Computed values

Calculations on Heusler YPd2Sn with r2SCAN+rVV10 yield a total spin moment per formula unit of 0.00 μB.
Calculations on TiCoBi (F-43m) with r2SCAN meta-GGA yield a total spin moment per formula unit of 0.00 μB.
Calculations on LiTiV2S4 (P-3m1) with r2SCAN meta-GGA (remark: the magnetic order is undecided) yield a total spin moment per formula unit of 1.00 μB.
Calculations on CdZn3S4 (P-43m) with r2SCAN meta-GGA yield a total spin moment per formula unit of 0.00 μB.
Calculations on AgPd7S8 (P2/m) with r2SCAN meta-GGA yield a total spin moment per formula unit of 0.00 μB.
With HSE06 hybrid DFT, we obtain for In6MoO12 (R-3) a total spin moment per formula unit of 0.00 μB.
With r2SCAN+rVV10, we obtain for Ba4NbAs4 (P4_2/nmc) a total spin moment per formula unit of 0.92 μB.
With vdW-DF3-opt2, we obtain for YS2 (P4/nmm) a total spin moment per formula unit of 0.00 μB.
Calculations on Ru2Ir7C (P3m1) with r2SCAN meta-GGA yield a total spin moment per formula unit of 0.00 μB.
With r2SCAN meta-GGA, we obtain for Mo4Mn (I4/m) a total spin moment per formula unit of 0.00 μB.
With r2SCAN meta-GGA, we obtain for W2NbVO8 (Cmm2) (remark: another spin order may be lower) a total spin moment per formula unit of 1.86 μB.
Calculations on NaNb9C6Se6 (P-31m) with r2SCAN meta-GGA yield a total spin moment per formula unit of 0.00 μB.
With DFT (PBEsol), we obtain for CoAuPb4 (I422) (remark: another spin order may be lower) a total spin moment per formula unit of 1.37 μB.
Calculations on Ca3HfAs2F4 (P-3m1) with r2SCAN meta-GGA yield a total spin moment per formula unit of 0.00 μB.
Calculations on Nb4Mn4Ru4Al3Ga (P-43m) with r2SCAN meta-GGA (remark: another spin order may be lower) yield a total spin moment per formula unit of 4.00 μB.
With r2SCAN meta-GGA, we obtain for LiSm2SbO6 (P21/c) (remark: 4f moments left out) a total spin moment per formula unit of 0.00 μB.
With DFT (PBEsol), we obtain for GaTaO4 (Cmmm) a total spin moment per formula unit of 0.00 μB.
With r2SCAN+U, we obtain for Ca3NiMnO6 (R-3c) a total spin moment per formula unit of 1.00 μB.
With r2SCAN+U, we obtain for NaTl2NpCl6 (C2/m) a total spin moment per formula unit of 4.0 μB.
With HSE06 hybrid DFT, we obtain for Ba2FeRuO6 (Fm-3m) (remark: other calculations of this phase find no net moment) a total spin moment per formula unit of 8.0 μB.
Calculations on Sc4ON (Imma) with r2SCAN meta-GGA yield a total spin moment per formula unit of 0.20 μB.
With r2SCAN meta-GGA, we obtain for RbCa5Nb6O19 (Pmc2_1) a total spin moment per formula unit of 0.00 μB.
Calculations on Sc8Ru3Ir2 (Pm-3m) with DFT (PBE) yield a total spin moment per formula unit of 0.00 μB.
With r2SCAN+rVV10, we obtain for Ca3Bi2Sc3Se4 (P-3m1) a total spin moment per formula unit of 0.00 μB.
With r2SCAN+rVV10, we obtain for HfTiC2 (R-3m) a total spin moment per formula unit of 0.00 μB.
Calculations on Na3AuO2 (P4_2/mnm) with r2SCAN meta-GGA yield a total spin moment per formula unit of 0.00 μB.
Calculations on HfRu2Ir2Ga3 (R3m) with r2SCAN+rVV10 yield a total spin moment per formula unit of 0.00 μB.
With r2SCAN+rVV10, we obtain for Eu(OH)2 (P-3m1) (remark: the magnetic order is undecided) a total spin moment per formula unit of 6.98 μB.
With r2SCAN+U, we obtain for CrRhTeO6 (P42nm) a total spin moment per formula unit of 0.00 μB.
With DFT (PBE), we obtain for Ag2BaSnSe4 (I222) a total spin moment per formula unit of 0.00 μB.
Calculations on K2HfTe3 (P6_3/mcm) with r2SCAN+rVV10 yield a total spin moment per formula unit of 0.00 μB.
Calculations on VGe2 (P6222) with r2SCAN meta-GGA yield a total spin moment per formula unit of 0.41 μB.